We ran r²SCAN+rVV10 on rhombohedral BeGe₂Te (R3m) and found that its net moment per formula unit is 0.00 μB.
When rhombohedral BaHf(BO₃)₂ (R3̄m) is calculated with DFT-r2SCAN, the total spin moment per formula unit is 0.00 μB.
When Gd3Co2Ni7 (R-3m) is calculated with PBE+U (remark: another spin order may be lower), the total magnetic moment per formula unit is 17.60 μB.
When anatase TiO2 (I41/amd) is calculated with r²SCAN+rVV10, the net magnetic moment is 0.00 μB per formula unit.
When hexagonal pentavanadium trisilicide (P6₃/mcm) is calculated with DFT-r2SCAN (remark: the magnetic order is undecided), the net moment per formula unit is 1.9 μB.
We ran DFT-r2SCAN on monoclinic FePt₂Ni (C2/m) (remark: another spin order may be lower) and found that its total spin moment is 5.04 μB/formula unit.
We ran DFT-r2SCAN on hexagonal Ir₆BeSn₅B (P6̄2m) and found that its net magnetic moment is 0.00 μB/formula unit.
We ran DFT-PBE on monoclinic Cs₄BaAs₂ (C2/c) and found that its total magnetic moment is 0.00 μB per formula unit.